Computed values

With r2SCAN, we obtain for In4Sn3O12 (P1) an occupation n_5s per In atom of 0.6, a centroid of the occupied In 5s PDOS (E_VBM = 0) of -4.64 eV, an occupation n_5p per In atom of 0.7, a centroid of the occupied In 5p PDOS (E_VBM = 0) of -2.87 eV, an occupation n_5s per Sn atom of 0.7 and a centroid of the occupied Sn 5s PDOS (E_VBM = 0) of -6.17 eV.
With r2SCAN, we obtain for witherite (BaCO3) (Pnma) an occupation n_5p per Ba atom of 6.0, a centroid of the occupied Ba 5p PDOS (E_VBM = 0) of -10.46 eV, an occupation n_2p per C atom of 1.4, a centroid of the occupied C 2p PDOS (E_VBM = 0) of -5.64 eV, an occupation n_2p per O atom of 4.9 and a centroid of the occupied O 2p PDOS (E_VBM = 0) of -2.83 eV.
With r2SCAN, we obtain for Bi2ZnTiO6 (Amm2) an occupation n_3d per Ti atom of 2.0, a centroid of the occupied Ti 3d PDOS (E_VBM = 0) of -2.78 eV, an occupation n_2p per O atom of 5.0 and a centroid of the occupied O 2p PDOS (E_VBM = 0) of -2.27 eV.
Calculations on La12InSi5 (Immm) with r2SCAN yield an occupation n_5p per In atom of 2.4, a normalized first moment of the occupied In 5p projected density of states about EF of -0.97 eV, an occupation n_3p per Si atom of 2.8 and a normalized first moment of the occupied Si 3p projected density of states about EF of -2.16 eV.
With r2SCAN+rVV10, we obtain for BiScS3 (P21/m) an occupation n_6s per Bi atom of 2.0, a centroid of the occupied Bi 6s PDOS (E_VBM = 0) of -10.03 eV, an occupation n_6p per Bi atom of 2.2, an occupation n_3d per Sc atom of 1.6, an occupation n_3p per S atom of 4.7 and a centroid of the occupied S 3p PDOS (E_VBM = 0) of -2.30 eV.
With r2SCAN, we obtain for TiTaAuC (R3m) an occupation n_2p per C atom of 3.3 and a normalized first moment of the occupied C 2p projected density of states about EF of -4.47 eV.
Calculations on lishizhenite (ZnFe2(SO4)4·14H2O) with r2SCAN+U+rVV10 yield an occupation n_3d per Zn atom of 10, a centroid of the occupied Zn 3d PDOS (E_VBM = 0) of -2.86 eV, an occupation n_3d per Fe atom of 5.6, a centroid of the occupied Fe 3d PDOS (E_VBM = 0) of -6.02 eV, an occupation n_1s per H atom of 0.4 and a centroid of the occupied H 1s PDOS (E_VBM = 0) of -6.98 eV.
Calculations on UPTe (I4/mmm) with r2SCAN yield an occupation n_6d per U atom of 2.7, an occupation n_5f per U atom of 3.0, a normalized first moment of the occupied U 5f projected density of states about EF of -0.86 eV, an occupation n_3p per P atom of 3.2, a normalized first moment of the occupied P 3p projected density of states about EF of -3.13 eV and an occupation n_5s per Te atom of 1.6.
With r2SCAN, we obtain for Pd9Ag2Sn (P4/mmm) an occupation n_4d per Pd atom of 9.4, a normalized first moment of the occupied Pd 4d projected density of states about EF of -2.41 eV, an occupation n_4d per Ag atom of 9.8, a normalized first moment of the occupied Ag 4d projected density of states about EF of -4.29 eV, an occupation n_5s per Sn atom of 1.3 and a normalized first moment of the occupied Sn 5s projected density of states about EF of -8.07 eV.
With r2SCAN, we obtain for YRu6As4 (P-6m2) an occupation n_4d per Y atom of 2.1, a normalized first moment of the occupied Y 4d projected density of states about EF of -2.96 eV, an occupation n_4d per Ru atom of 7.3, a normalized first moment of the occupied Ru 4d projected density of states about EF of -2.48 eV, an occupation n_4s per As atom of 1.5 and a normalized first moment of the occupied As 4s projected density of states about EF of -12.35 eV.
Calculations on TiSnF6 (C2/m) with r2SCAN yield an occupation n_2p per F atom of 5.5 and a centroid of the occupied F 2p PDOS (E_VBM = 0) of -3.99 eV.
Calculations on GdAuIn (P-62m) with r2SCAN yield an occupation n_5d per Gd atom of 2.1, a normalized first moment of the occupied Gd 5d projected density of states about EF of -2.57 eV, an occupation n_4f per Gd atom of 7.1, a normalized first moment of the occupied Gd 4f projected density of states about EF of -5.81 eV, an occupation n_5d per Au atom of 9.5 and a normalized first moment of the occupied Au 5d projected density of states about EF of -5.24 eV.
With r2SCAN, we obtain for Y5RhSe4 (I4/mmm) an occupation n_4d per Y atom of 2.1, an occupation n_4d per Rh atom of 8.5, a normalized first moment of the occupied Rh 4d projected density of states about EF of -2.64 eV, an occupation n_4p per Se atom of 4.6 and a normalized first moment of the occupied Se 4p projected density of states about EF of -4.89 eV.
With r2SCAN, we obtain for SrLaAl (Cmcm) an occupation n_5d per La atom of 2.3, a normalized first moment of the occupied La 5d projected density of states about EF of -1.08 eV, an occupation n_4f per La atom of 0.1, a normalized first moment of the occupied La 4f projected density of states about EF of -0.80 eV, an occupation n_3p per Al atom of 2.3 and a normalized first moment of the occupied Al 3p projected density of states about EF of -1.38 eV.
Calculations on Rb2Cu2Si8O19 (P21/m) with r2SCAN+U yield an occupation n_2p per O atom of 5.2 and a centroid of the occupied O 2p PDOS (E_VBM = 0) of -3.38 eV.
Calculations on LaNi2Si (P63/mmc) with r2SCAN yield an occupation n_3p per Si atom of 3.2 and a normalized first moment of the occupied Si 3p projected density of states about EF of -3.49 eV.